Computed values

With PBEsol+SOC, we obtain for TaFeAs in P-62m a magnetic moment of 0.48 μB/formula unit.

Calculations on MnAgAs in P4/nmm with r2SCAN+rVV10 yield a magnetic moment of 0.00 μB/formula unit.

Calculations on Co3Ni2O8 in C2/m with r2SCAN+rVV10 (remark: other calculations of this phase find no net moment) yield a magnetic moment of 5.03 μB/formula unit.

With TPSS, we obtain for L10 NiFe in P4/mmm a magnetic moment of 3.26 μB/formula unit.